Ag2BeSnSe4 (I-4), (101) surface
functional: r²SCAN+rVV10
E_surf: 0.48 J/m2